Simulation summary

When Zr2Pd3Cu (P4mm) is calculated with DFT-r2SCAN, the phonon energy at 50% accumulation of the 77 K electrical resistivity is 11 meV.
We ran DFT-r2SCAN on Pd3S (Cmcm) and found that its phonon energy at 50% accumulation of the 77 K electrical resistivity is 9.1 meV.
We ran PBEsol with spin–orbit coupling on Sr2Ir (Fm-3m) and found that its phonon energy at 50% accumulation of the 77 K electrical resistivity is 7.0 meV.
We ran PBEsol with spin–orbit coupling on PtRhMo2 (Pmm2) and found that its phonon energy at 50% accumulation of the 77 K electrical resistivity is 21 meV.
We ran DFT-r2SCAN on BaPt2Ga4 (Immm) and found that its phonon energy at 50% accumulation of the 77 K electrical resistivity is 9.4 meV.
We ran DFT-r2SCAN on Pd2AgBi (Fm-3m) and found that its phonon energy at 50% accumulation of the 77 K electrical resistivity is 5.0 meV.
We ran DFT-r2SCAN on Sc5Ge3 (P63/mcm) and found that its phonon energy at 50% accumulation of the 77 K electrical resistivity is 16 meV.
We ran DFT-r2SCAN on Ti7Ga2O6 (C2/m) and found that its phonon energy at 50% accumulation of the 77 K electrical resistivity is 16 meV.